Calculated properties

Compound  Symmetry  Method  Cell volume [Å³]  Number of formula units Z  Volume per atom [Å³]
monoclinic lanthanum niobate (LaNbO₄)  P2₁/c, #14  r2SCAN  343.0  4  14.29